| Formula | Symmetry | Functional | Rigidity modulus [GPa] | Modulus of elasticity [GPa] | Poisson's ratio ν | Crystallographic density Dx [g/cm^3] | Bulk modulus (K) [GPa] | Elastic anisotropy (universal index) |
|---|---|---|---|---|---|---|---|---|
| orthorhombic VIr | Cmcm | r²SCAN | 137 | 355 | 0.30 | 14.8 | 294 | 0.28 |